Computed values

amorphous Ge22S63Te15 by r2SCAN with HSE06's shift (remark: a learned potential made the glass; this method failed a lab check: Tauc gap, between like materials) → computed Tauc optical gap 1.785 eV
monoclinic CoNi₃Fe₂ (P2/m, No. 10) by HSE06 hybrid DFT (remark: doubtful: the cell isn't fully relaxed) → volume per atom 11.6 A^3/atom
orthorhombic Ba₂CuPdSn₆ (Amm2, No. 38) by PET-MAD-S 1.6 (machine-learned potential) → modulus of rigidity (Hill average) 23.34 GPa, E_VRH 61.22 GPa, highest Γ-point phonon frequency of the simulation cell 171.1 cm-1, formation energy referenced to the I4mm phases of BaPdSn₃ and BaCuSn₃ -3.250 meV per atom, VRH Poisson's ratio 0.311, longitudinal acoustic velocity (polycrystalline average) 3.464 km/s
tetragonal MgIr₃ (I4/mmm, No. 139) by AM05 → mean density of states in a window of roughly ±0.4 eV centred on E_F 0.694 states/eV per atom
orthorhombic V₂Mn₂Fe₂Si₅ (Ibam, No. 72) by r2SCAN meta-GGA → rigidity modulus 115 GPa, E-modulus 280 GPa
hexagonal RbBrF₂ (P6₃/mmc, No. 194), +1% isotropic strain within the (0001) plane by revTPSS → E(ε) − E(0) -0.422 meV per atom, average in-plane normal stress (+ tensile, − compressive) 0.163 GPa
tetragonal CrMnFeGa (I4̄m2, No. 119) by r2SCAN meta-GGA → bare intraband plasma frequency ħω_p 3.37 eV, lowest of the three principal unscreened plasma energies 3.07 eV, ħω of the lowest plasmon 16.63 eV, plasmonic figure of merit −ε′/ε″ at 633 nm 0.06, solar absorptivity of the opaque material 43 %, fraction of daylight transmitted by a 10-nm-thick film 20 %
triclinic SbPS (P1, No. 1) by r2SCAN+rVV10 and r2SCAN → effective LO phonon energy ħω_LO 27 meV
orthorhombic La₂Co₃ (Fdd2, No. 43) by r2SCAN meta-GGA → formation energy 0.06 eV per atom
2D heterostructure InOCl/PtSSe by r2SCAN+rVV10 with HSE06 band edges → electron barrier from PtSSe into InOCl -0.546 eV
CoSi2 on Si(110), with segregated In by r2SCAN meta-GGA → interfacial energy per unit area (γ_int) 1.24 J m-2
hexagonal ScLiO₂ (P6₃/mmc, No. 194) by DFT-LDA → formation energy -3.14 eV per atom
rhombohedral Sr₂Zr₇O₁₆ (R3̄, No. 148), Zr vacancy defect, 18f site at (0.0, 0.37, 0.89), most favorable growth conditions for the defect by r2SCAN with HSE06 band edges → formation energy at the VBM for charge state -4 13.62 eV
amorphous Hf₀.₈₁Y₀.₁₂Ti₀.₀₇Ox by r2SCAN+rVV10 (remark: a learned potential made the glass) → density ρ 8.620 g cm⁻³, E-modulus 136.171 GPa, mean number of nearest neighbours around a cation 6.330, avg. bond length 2.116 Å, energy of formation ΔE_f -3.714 eV per atom
rhombohedral SnSb₂Te₄ (R3̄m, No. 166), Te vacancy defect, 6c site (0, 0, 0.13), most favorable growth conditions for this defect by r2SCAN+rVV10 with HSE06 band edges (remark: further charges may be stable) → formation energy at the VBM for charge state +2 1.21 eV, formation energy at the VBM for charge state +1 1.52 eV, formation energy at the VBM for charge state 0 1.68 eV
V2Ru5SiB2 (P4/mbm) by r2SCAN meta-GGA → magnetic moment on the vanadium atom 0.74 Bohr magnetons
PdCo3GeSi3 (R3) by DFT (PBEsol) (remark: without LO-TO splitting) → ω_max(Γ) 399 cm-1
HfTiFe2Co2Al2 (P-4m2) by r2SCAN meta-GGA → average net Bader charge per Hf atom 1.41 e, average net Bader charge per Ti atom 1.38 e, average net Bader charge per Fe atom -1.41 e, average net Bader charge per Co atom -1.67 e, average net Bader charge per Al atom 1.68 e
triclinic Mg₂SnVO₆ (P1, No. 1) by r2SCAN+U → Curie point 12 K, molecular-field ordering temperature 15 K, Weiss temperature θ_W 15 K, energy span of the magnon dispersion 12 meV, spin-wave exchange stiffness D 37 meV Å², exchange stiffness coefficient 0.14 pJ/m
tetragonal La₂Er₂In₂O (I4/mmm, No. 139) by DFT (PBEsol) (remark: doubtful: the average over energy may be far from the value at the Fermi level itself, and can even change the other way) → mean density of states in a window of roughly ±0.2 eV centred on E_F 1.806 states/eV per atom
monoclinic CsScPuBr₆ (C2, No. 5) by r2SCAN+rVV10 → volume per atom 40.3 A^3/atom
tetragonal Lu₂SnO (P4/nmm, No. 129), at the lattice parameters of La₂SnO by OFR2 → computed energy gap 0.00 eV
orthorhombic Ca₃Pd₄Bi₈ (Pbam, No. 55) by r2SCAN+rVV10 → density ρ 9.55 g cm⁻³, energy relative to competing phases -15 meV per atom, cohesion energy 3.55 eV per atom, DOS(E_F) 0.37 per eV per atom
hexagonal TiTa₂B₆ (P6/mmm, No. 191) by r2SCAN meta-GGA → worst-axis ρ_0λ 8.17 ×10⁻¹⁶ Ω m²
orthorhombic AgAu₂Sc₆Ga₃O₁₅ (Cmc2₁, No. 36) by HSE06 hybrid DFT → computed band gap with SOC 2.99 eV
wolframite InTaO₄ (P2/c, No. 13), substitutional W on the Ta site by HSE06 hybrid DFT → (+1/0) defect level above the top of the valence band 3.89 eV, (+1/0) defect level below the bottom of the conduction band 1.41 eV, (0/-1) defect level above the top of the valence band 4.52 eV, (0/-1) defect level below the bottom of the conduction band 0.78 eV, (-1/-2) defect level above the top of the valence band 5.26 eV, (-1/-2) defect level below the bottom of the conduction band 0.04 eV
orthorhombic BaMg₂P₂ (Fddd, No. 70) by r2SCAN+rVV10 → elastic constant C44 4.7 GPa, elastic constant C55 34.9 GPa, elastic constant C66 28.3 GPa
tetragonal EuInN (P4/nmm, No. 129) by r2SCAN meta-GGA → imaginary part of the dielectric constant due to interband transitions at 0.5 eV 32, imaginary part of the dielectric constant due to interband transitions at 0.75 eV 32, imaginary part of the dielectric constant due to interband transitions at 1 eV 23, imaginary part of the dielectric constant due to interband transitions at 1.25 eV 15, imaginary part of the dielectric constant due to interband transitions at 1.5 eV 9.0, imaginary part of the dielectric constant due to interband transitions at 2 eV 4.9
CaOF (C2/m) by optB88-vdW → electron effective mass m* 1.58 m_e
tetragonal RbCuCl₂ (P4/nmm, No. 129) by HSE06 hybrid DFT → density ρ 3.456 g cm⁻³, mean nearest-neighbour distance 2.618 Å, unit cell dimension a 4.770 Å, unit cell dimension c 9.288 Å, mean distance between the copper site and the 5 closest atoms 2.495 Å
orthorhombic Sr(VO)₂(PO₄)₂ (Fdd2, No. 43) by r2SCAN+U → average Bader volume per Sr atom 16.2 Å3, average Bader volume per V atom 7.3 Å3, average Bader volume per P atom 2.7 Å3, average Bader volume per O atom 13.6 Å3
cubic BaPbGe₂O₆ (Fm3̄m, No. 225) by MACE-MPA-0 (machine-learned potential) → modulus of rigidity (Hill average) 90.47 GPa, E_VRH 228.2 GPa, c11 225.9 GPa, c12 125.5 GPa, c44 134.1 GPa, VRH Poisson's ratio 0.261